Calculated properties

According to DFT-r2SCAN, triclinic NbNi₇Pt₄ (space group P1̄) has a mean Bader basin volume (Nb) of 11.6 Å³, a mean Bader basin volume (Ni) of 10.7 Å³ and a mean Bader basin volume (Pt) of 16.8 Å³. According to DFT-r2SCAN, orthorhombic Au₂La₃Zn₉ (space group Immm) has a mean Bader basin volume (La) of 22.3 Å³, a mean Bader basin volume (Au) of 24.6 Å³ and a mean Bader basin volume (Zn) of 17.4 Å³. According to r2SCAN+rVV10, Ag2CdSnS4 (space group Pc) has a mean Bader basin volume (Ag) of 22.4 Å³, a mean Bader basin volume (Cd) of 20.3 Å³, a mean Bader basin volume (Sn) of 18.6 Å³ and a mean Bader basin volume (S) of 27.5 Å³. At the r2SCAN+rVV10 level, tetragonal Ba₂Bi₃O₂Sr₅ (space group I4/mmm) shows a mean Bader basin volume (Ba) of 33.5 Å³, a mean Bader basin volume (Sr) of 20.0 Å³, a mean Bader basin volume (Bi) of 57.1 Å³ and a mean Bader basin volume (O) of 17.9 Å³.